SrPdF6 (R-3) by r²SCAN => Pd 4d electron count per atom (filled states) 7.5, occupied Pd 4d band center relative to the valence band maximum -3.29 eV, F 2p electron count per atom (filled states) 5.6, occupied F 2p band center relative to the valence band maximum -2.59 eV
Ba2Pd4Bi3As (barium palladium bismuth arsenide) (P-4m2, No. 115) by r2SCAN+rVV10 => R at λ = 450 nm 31 %, R at λ = 550 nm 40 %, R at λ = 633 nm 54 %, R at λ = 650 nm 56 %
BaPtSb2 (barium platinum antimonide) (P2/m, No. 10) by r2SCAN+rVV10 => compression modulus 52 GPa
Zr-Ti-Zn compound Zr4TiZn (P4/mmm, No. 123) by r²SCAN => d(log moment)/d(log volume) 0.97, inverse volume compressibility 96.7 GPa